Computed values

Calculations on triclinic Ag2Cl8PbZr in P-1, No. 2 with r2SCAN+rVV10 yield a hole effective mass at 15° from [1−10] of 1.1 m_0, an effective mass of holes at 21° to the ab-plane normal of 1.9 m_0 and a hole effective mass at 16° from [110] of 42 m_0.
With r2SCAN meta-GGA, we obtain for monoclinic O8P2SiSr in C2/m, No. 12 an effective hole mass parallel to b of 1.1 m_0 and a hole effective mass at 16° from [10−1] of 1.7 m_0.
With r2SCAN meta-GGA, we obtain for Pb3Cd2O8 in C2/m an effective hole mass parallel to b of 1.1 m_0, a hole effective mass m_h* at 5° from [100] of 2.7 m_0 and an effective mass of holes at 5° to the ab-plane normal of 46 m_0.
With r2SCAN+rVV10, we obtain for C3H5N5 in P21/c an effective hole mass parallel to b of 2.8 m_0, a hole eff. mass (11° from c) of 13 m_0 and a hole mass 11° off the bc-plane normal of 39 m_0.
With r2SCAN+rVV10, we obtain for orthorhombic Mg3Rb2S4 in Ibam, No. 72 a m_h* along c of 1.0 m_0, a m_h* along a of 2.9 m_0 and an effective hole mass parallel to b of 3.8 m_0.
Calculations on orthorhombic InS3ScZn in Cmcm, No. 63 with r2SCAN meta-GGA yield a m_h* along c of 0.40 m_0, an effective hole mass parallel to b of 0.72 m_0 and a m_h* along a of 1.3 m_0.
With r2SCAN+rVV10, we obtain for Fr2GeP2 in Ibam a m_h* along c of 0.67 m_0, an effective hole mass parallel to b of 1.6 m_0 and a m_h* along a of 1.6 m_0.
Calculations on rhombohedral La2NiO6Zn in R-3, No. 148 with r2SCAN+U yield a m_h* (ab plane) of 1.4 m_0 and a m_h* along c of 1.1 m_0.
Calculations on rhombohedral Br2CsTl in R-3m, No. 166 with r2SCAN+rVV10 yield a m_h* (ab plane) of 2.2 m_0 and a m_h* along c of 3.0 m_0.
Calculations on trigonal BiNpO6Sr in P-31c, No. 163 with r2SCAN meta-GGA yield a m_h* (ab plane) of 3.4 m_0 and a m_h* along c of 9.4 m_0.
Calculations on rhombohedral AsBaISr in R3m, No. 160 with r2SCAN+rVV10 yield a m_h* (ab plane) of 2.9 m_0 and a m_h* along c of 6.5 m_0.
Calculations on trigonal F6Fr2Pa in P-3m1, No. 164 with r2SCAN meta-GGA yield a m_h* along c of 20 m_0.
With r2SCAN meta-GGA, we obtain for orthorhombic H2Li2MgN2 in Pbcn, No. 60 a m_h* along c of 0.72 m_0, an effective hole mass parallel to b of 1.9 m_0 and a m_h* along a of 2.6 m_0.
With r2SCAN+rVV10, we obtain for orthorhombic HgS in Pmmn, No. 59 a m_h* along a of 0.13 m_0, a m_h* along c of 0.78 m_0 and an effective hole mass parallel to b of 2.3 m_0.
With r2SCAN+rVV10, we obtain for Tl2CaGeBr6 in R3 a m_h* (ab plane) of 1.8 m_0 and a m_h* along c of 2.6 m_0.
Calculations on rhombohedral CuF6Ni in R-3, No. 148 with r2SCAN+U yield a m_h* (ab plane) of 12 m_0 and a m_h* along c of 7.5 m_0.
Calculations on tetragonal Ra3S6Sc2 in I4/mmm, No. 139 with r2SCAN+rVV10 yield a m_h* (ab plane) of 0.48 m_0.
With r2SCAN meta-GGA, we obtain for YHfF7 in P21 an effective hole mass parallel to b of 7.2 m_0.
Calculations on α-BaZr(PO4)2 in C2/m with r2SCAN meta-GGA yield an effective hole mass parallel to b of 1.8 m_0 and a hole eff. mass (29° from c) of 2.9 m_0.
With r2SCAN+rVV10, we obtain for monoclinic N2O6Pt in P2_1/c, No. 14 a hole eff. mass (5° from c) of 2.6 m_0, an effective hole mass parallel to b of 4.0 m_0 and a hole mass 5° off the bc-plane normal of 12 m_0.
With r2SCAN+rVV10, we obtain for monoclinic Ag2Cl8RhTl in P2/m, No. 10 an effective hole mass m_h parallel to [101] of 0.94 m_0, an effective hole mass parallel to b of 0.95 m_0 and a hole effective mass at 3° from [10−1] of 21 m_0.
Calculations on tetragonal AuBr2ClCs in I4/mmm, No. 139 with r2SCAN+rVV10 yield a m_h* (ab plane) of 0.12 m_0 and a m_h* along c of 1.2 m_0.
Calculations on tetragonal BaFPZn in P4/nmm, No. 129 with r2SCAN meta-GGA yield a m_h* (ab plane) of 0.41 m_0.
With r2SCAN+U, we obtain for tetragonal Ca2CrO6Ta in I4/m, No. 87 a m_h* (ab plane) of 3.6 m_0.